Simulation summary

[r2SCAN meta-GGA] Mg2Rh3O8 (space group C2/m), at 600 K: median MFP of heat-carrying phonons = 13 nm, median v_g (heat carriers) = 3.1 km/s, median lifetime of heat-carrying phonons = 4.0 ps
[r2SCAN meta-GGA] monoclinic Rb2MoO4 (space group C2/m, no. 12): rms vibrational amplitude of O in the a direction at 298 K = 0.160 angstrom, root-mean-square displacement of oxygen atoms along b at 298 K = 0.182 angstrom, u_rms,∥c(O, 298 K) = 0.159 angstrom
[r2SCAN meta-GGA] tetragonal La5Ru2Sb (space group I4/mcm, no. 140): EFG tensor eigenvalue V_zz for Ru = -2.12 ×10²¹ V/m², electric field gradient asymmetry η at the ruthenium nucleus = 0.43, absolute value of eQV_zz/h at the ruthenium nucleus = 23.5 MHz, maximum ruthenium nuclear quadrupole resonance (NQR) frequency = 6.82 MHz, EFG tensor eigenvalue V_zz for Sb = -0.92 ×10²¹ V/m², electric field gradient asymmetry η at the antimony nucleus = 0.00
[r2SCAN meta-GGA] tetragonal La2MgPd2 (space group P4/mbm, no. 127): optical absorption per unit volume of a small spherical particle in water between 400 and 700 nm = 22 μm²/μm³, optical absorption per unit volume of a small spherical particle in water between 700 and 1350 nm = 5.4 μm²/μm³
[r2SCAN+SOC] cubic TaNbMnFe (space group F-43m, no. 216): magnetocrystalline anisotropy constant = 1.68 MJ/m³, magnetic anisotropy energy (MAE) = 0.60 meV per magnetic atom
[r2SCAN meta-GGA] tetragonal TaNb2Bi3 (space group I41md, no. 109): average volume per atom = 22.9 Å³/atom
[r2SCAN meta-GGA] Ta4NiP (space group I422): absolute value of eQV_zz/h at the nickel nucleus = 20.1 MHz, maximum nickel nuclear quadrupole resonance (NQR) frequency = 10.1 MHz, EFG tensor eigenvalue V_zz for P = 2.86 ×10²¹ V/m², electric field gradient asymmetry η at the phosphorus nucleus = 0.00
[HSE06 hybrid DFT] rhombohedral Cs2CeCd3F12 (space group R-3m, no. 166): calculated minimum vertical gap between the valence and conduction bands = 2.96 eV, calculated E_gap with SO coupling = 2.89 eV
[PET-MAD-S 1.6 (machine-learned potential)] monoclinic Ag2Cu3Al2 (space group C2/m, no. 12), -3% [001] uniaxial strain: E_strained − E_unstrained = 2.244 meV/atom, applied uniaxial stress (σ > 0 for tension) = -1.666 GPa
[r2SCAN meta-GGA] hexagonal ScNi6Sn6 (space group P6/mmm, no. 191): Ni–Sn nearest-neighbor distance = 2.61 angstrom, Sc–Sn nearest-neighbor distance = 2.81 angstrom
[r2SCAN+U] Ba2CoSbO6 (space group I4/mmm), at 600 K: median MFP of heat-carrying phonons = 9.5 nm, median v_g (heat carriers) = 3.2 km/s, median lifetime of heat-carrying phonons = 3.0 ps
[r2SCAN+D4] rhombohedral Ag6AsPO6 (space group R3, no. 146): m_h* (harmonic average over directions) = 0.832 m_0, ΔE_mix vs. R3c Ag3AsO3 and R3c Ag3PO3 = 7.188 meV/atom
[r2SCAN+U] rhombohedral ScIn2CrO6 (space group R3, no. 146): effective mass of conduction electrons within the a–b plane = 0.41 m_0, m_e* along c = 0.42 m_0
[r2SCAN+rVV10 with HSE06 band edges] TiN(100) on a Ba4Sb2O(001) substrate (remark: this method failed a lab check: a barrier's change between two metals on one substrate): Schottky barrier Φ_n = -0.161 eV, Schottky barrier Φ_p = 1.12 eV
[r2SCAN meta-GGA] cubic Y4NiAg (space group F-43m, no. 216): bulk modulus B = 59 GPa
[r2SCAN+rVV10] thiourea (CH4N2S) (space group Pnma, no. 62): m_e* along c = 0.99 m_0, conduction-band effective mass along b = 1.5 m_0, m_e* along a = 4.1 m_0